First-principles data

Formula, Space group, Case, Functional, Remark, Result
amorphous 78SiO2·17.1Al2O3·4.9P2O5, -, -, r²SCAN, a learned potential made the glass, DC dielectric constant 4.818
Nb3RhIr2, P4/mmm, -, r²SCAN, -, DOS(E_F) 0.78 per eV per atom
RhCoSr2O5, "Cmc21, No. 36", -, r2SCAN+U, -, formation energy relative to the convex hull 59 meV per atom; ρ_calc 5.99 g/cm^3
Pd3Na2O7, "P-1, No. 2", -, r²SCAN, -, formation energy relative to the convex hull 0.0 meV per atom; crystal binding energy relative to isolated atoms 3.74 eV atom⁻¹; ρ_calc 5.17 g/cm^3
Na3GeTe3, "P21/c, No. 14", -, r2SCAN+rVV10, -, phonon free energy at 50 K 19 meV per atom; phonon free energy at 100 K 11 meV per atom; phonon free energy at 200 K -18 meV per atom; phonon free energy at 298 K -60 meV per atom; phonon free energy at 600 K -231 meV per atom; phonon free energy at 1000 K -517 meV per atom
Ni2Cu2Co, "I4mm, No. 107", -, PBEsol, -, ρ_calc 9.393 g/cm^3; average distance from each atom to its closest neighbor 2.443 Å; a-axis lattice constant 2.466 Å; c-axis length 17.64 Å; mean distance between the copper site and the 12 closest atoms 2.488 Å
ThCs2Cl4F2, "C2/m, No. 12", -, r2SCAN+rVV10, -, effective electron mass in the b direction 11 m0; m_e* at 13° from [10−1] 16 m0; m_e* at 25° from [101] 27 m0
GdKSe2, "R-3m, No. 166", -, r2SCAN+rVV10, -, average electron effective mass 0.71 m0
Mn2BrCl4, "Fdd2, No. 43", -, r2SCAN+U+rVV10, -, nearest-neighbour bond length d(Mn–Cl) 2.34 Å; nearest-neighbour bond length d(Mn–Br) 2.52 Å
BaCu4Sb2, R-3m, -, r²SCAN, -, (ρλ)_max (worst transport axis) 32.6 ×10⁻¹⁶ Ω m²
Ag2KRbBr4, "I222, No. 23", -, r2SCAN+rVV10, -, volume per atom 31.5 Å^3/atom
InSbS, "C2/m, No. 12", -, r2SCAN+SOC, "The undoped crystal's own electrons and holes change the coefficient by 10 μV/K or more up to 10¹⁸ per cm³ at 900 K, and the second set's often at heavier doping and lower temperature too. Those values hang on the gap, and on giving electrons and holes the same relaxation time. r2SCAN usually makes a gap too narrow. HSE06 gives these bands a gap of 1.34 eV", Seebeck coefficient S of the undoped material at 600 K -482 uV/K; Seebeck coefficient S of the undoped material at 900 K -328 uV/K
InIr2Mg, "P4/mmm, No. 123", -, HSE06, -, density of electronic states g(E) within roughly 0.2 eV on either side of the Fermi level 0.218 states/eV per atom; ⟨v_F⟩ 10.44 10⁵ m/s
Sr2CaLaTe4, P2/m, -, r2SCAN+rVV10, -, stiffness coefficient c11 74.9 GPa; stiffness coefficient c12 22.3 GPa; stiffness coefficient c13 31.8 GPa; stiffness coefficient c22 75.8 GPa; stiffness coefficient c23 32.9 GPa; stiffness coefficient c33 65.4 GPa
CoTeBr, R3m, -, r2SCAN+rVV10, -, average electron effective mass 0.83 m0
AlGa3Zn4Ba2, "P-4m2, No. 115", -, r²SCAN, -, (ρλ)_max (worst transport axis) 20.9 ×10⁻¹⁶ Ω m²
C9H16N2O3, P-1, -, r2SCAN+SOC, -, spin-orbit-induced spin splitting in the valence band 0.00 meV; VB spin-splitting coefficient α 0.00 eV Å; conduction-band spin splitting Δ_c 0.00 meV; spin-splitting parameter α of the conduction band 0.00 eV Å
PdMgF6, "R-3, No. 148", p-type transport, HSE06+SOC, "The holes are so heavy that they may hop rather than move in bands, which the calculation assumes", Seebeck coefficient S at T = 600 K and doping concentration 1e+18 cm⁻³ 840 uV/K; Seebeck coefficient S at T = 600 K and doping concentration 1e+19 cm⁻³ 641 uV/K; Seebeck coefficient S at T = 600 K and doping concentration 1e+20 cm⁻³ 443 uV/K; Seebeck coefficient S at T = 600 K and doping concentration 1e+21 cm⁻³ 245 uV/K
Ta5Sb4, "I4/m, No. 87", -, PBEsol+SOC, -, "ħω_p,a 2.3 eV; Drude plasma energy ħω_p in the c direction 2.8 eV"
2H-AlN, -, (Si_Al–V_Al) defect complex, PBE0, v_Al can rearrange into a lower defect, pair binding energy (energy cost of separating the pair) for (Si_Al–V_Al) (q = +2) formed from Si_Al (q = +1) + V_Al (q = +1) -0.43 eV; pair binding energy (energy cost of separating the pair) for (Si_Al–V_Al) (q = +1) formed from Si_Al (q = +1) + V_Al (q = 0) 0.37 eV; pair binding energy (energy cost of separating the pair) for (Si_Al–V_Al) (q = 0) formed from Si_Al (q = +1) + V_Al (q = -1) 1.04 eV; pair binding energy (energy cost of separating the pair) for (Si_Al–V_Al) (q = -1) formed from Si_Al (q = +1) + V_Al (q = -2) 1.40 eV; pair binding energy (energy cost of separating the pair) for (Si_Al–V_Al) (q = -2) formed from Si_Al (q = +1) + V_Al (q = -3) 1.83 eV
PrOs2B2, Fddd, -, r²SCAN, -, wavenumber shift per unit pressure of the highest-lying mode 6.7 cm-1/GPa; mode Grüneisen parameter of the highest-frequency phonon 1.72; minimum Grüneisen coefficient of vibrational modes with wavenumbers of at least 50 cm-1 -0.8; B_0 203 GPa
diamond cubic Si, -, (Sb_Si–Cl_i) defect complex, HSE06, Sb_Si–Cl_i(+2) is lower with its parts further apart; shallow levels aren't counted, upper limit of the stable charge-state range 2 e
SnGa2CdAs4, "I-42m, No. 121", -, evGW0 from r2SCAN, -, minimum vertical QP gap in eigenvalue-only self-consistent GW with fixed W (evGW0) 0.63 eV
ZnCu2SiS2Te2, "C2, No. 5", biaxially strained by +0.75% in the (001) plane, HSE06, -, calculated direct band gap 1.792 eV; strain energy 0.760 meV per atom; avg. in-plane stress (+ = tension) 0.724 GPa
Zn5MgS2Se4, "Cm, No. 8", uniaxial [001] strain of -1.5%, r²SCAN, -, volume per atom 22.1 Å^3/atom
Mn7SbO12As, "Imma, No. 74", -, r2SCAN+U, -, average electron effective mass 0.38 m0
Mn16Si15O48P, "P1, No. 1", -, r2SCAN+U, the magnetic order is undecided, largest atomic magnetic moment 4.24 μB; net magnetization 0.00 T; absolute value of the spin polarization at E_F 2 %; energy by which FM order is favored over the best competing order -13 meV per magnetic atom
Cr2GeC MAX phase, "P63/mmc, No. 194", "double counting: fixed, bands: r2scan, kelvin: 600", r2SCAN+DMFT at 600 K with a fixed double counting, -, magnetic-ion share of the DMFT DOS at the gap edge where that share is smaller (0 if gapless or if a wide band sets the gap) 0.00 %
Cu(111)/Ga2O3(11−20) (corundum structure), -, -, r2SCAN+rVV10, -, vertical distance across the interface 1.80 Å
NpY3Li4Te8, "R-3m, No. 166", -, r2SCAN+rVV10, -, principal component of the electric field gradient at the yttrium site -0.37 ×10²¹ V/m²; EFG asymmetry parameter η at the Y site 0.69
CsLaSe2O8, P-3m1, -, PBE0, -, calculated direct band gap 6.945 eV
Ti2CdAu, Pmm2, 3 + 3 superlattice, r²SCAN, -, ρ_calc 9.524 g/cm^3; average distance from each atom to its closest neighbor 2.782 Å; a-axis lattice constant 3.282 Å; b 10.17 Å; c-axis length 6.351 Å; average nearest-neighbor distance around Au (CN = 14) 3.021 Å